DFT results

At the DFT-r2SCAN level, molybdomenite (lead selenite) shows a computed E_g^dir of 3.45 eV and a computed E_g^SOC of 3.15 eV. Experimentally, it has a band gap of 3.17 eV. At the DFT-r2SCAN level, CoIn6Sn2 (No. 189) shows a worst-axis ρ_0λ of 24.3 ×10⁻¹⁶ Ω m². At the DFT-r2SCAN level, ordered Ba1.5Sr0.5GaSbO6 (No. 160) shows a net spin moment of 0.00 μ_B/atom. According to DFT-r2SCAN, Y(CN2)F (Cmcm) (at 300 K) has an upper cut-off frequency enclosing 50% of the integrated spectral thermal conductivity κ(ω) of 90 cm⁻¹ and an upper cut-off frequency enclosing 90% of the integrated spectral thermal conductivity κ(ω) of 242 cm⁻¹. According to r²SCAN+rVV10 with HSE06 band edges, a Sb(0001) contact to 1L MoSSe (S side down) (remark: this method failed a lab check: a barrier's change between two contacts, against spectra) has an n-type Schottky barrier of 0.166 eV and a p-type Schottky barrier of 1.78 eV. According to r²SCAN with spin–orbit coupling, CrCu7 (No. 225) has a spin-only magnetisation of 0.52 T. According to DFT-HSE06, Pb2CSn (No. 40) (biaxial ε_∥ = +1.5%, (001) plane) has a density of states N(E) averaged over approximately E_F ± 0.2 eV of 0.279 states/eV per atom. According to DFT-r2SCAN, YMg7 (No. 139) has a 4d orbital population per Y atom (occupied states) of 3.0 and a centre of gravity of the occupied Y 4d states with respect to the Fermi energy of -1.09 eV. At the DFT-r2SCAN level, ScNiPdGa (No. 216) shows a reflectance at 450 nm of 40 %, a reflectance at 550 nm of 43 %, a reflectance at 633 nm of 51 % and a reflectance at 650 nm of 53 %. According to DFT-HSE06, Rb2CrNp2S6 (No. 12) has a computed bandgap energy of 0.00 eV. According to DFT-r2SCAN, BiGaO3 (No. 161) (constrained to the BiAlO3 lattice) has an average nearest-neighbour interatomic distance of 1.988 angstrom and an avg. NN distance at the Ga site (6 neighbors) of 1.945 angstrom. According to DFT-r2SCAN, Ca8Rh2Au3 (No. 65) has a Fermi-level DOS projected onto Ca 3d orbitals (per eV per Ca atom) of 0.26, a Fermi-level DOS projected onto Rh 4d orbitals (per eV per Rh atom) of 0.18 and a Fermi-level DOS projected onto Au 5d orbitals (per eV per Au atom) of 0.027. According to r²SCAN+rVV10, Cs2Be2S3 (C2/c) has a pressure coefficient of the band gap dE_g/dP of -70.8 meV/GPa, a computed slope of E_g versus the natural logarithm of volume of 1.36 eV, a computed volume deformation potential of the minimum direct band gap of 0.54 eV and a bulk modulus −V(∂P/∂V) of 19.3 GPa. At the DFT-r2SCAN level, Sc5SiTe4 (No. 87) shows a ρ of 5.14 g/cm^3, a formation energy with respect to competing phases of 23 meV/atom, an energy of cohesion of 4.63 eV per atom and a DOS at the Fermi level of 0.43 per eV per atom. At the r²SCAN+rVV10 level, C10H13NaO9 (No. 2) shows a stiffness matrix element C45 of -0.5 GPa, a stiffness matrix element C46 of -0.5 GPa and a stiffness matrix element C56 of 0.1 GPa. At the DFT-PBEsol level, a neutral boron-site vacancy (V_B) in ScIrCoB2 (No. 119) (pure-element reservoirs, 25-atom supercell) shows an E_f of 2.58 eV.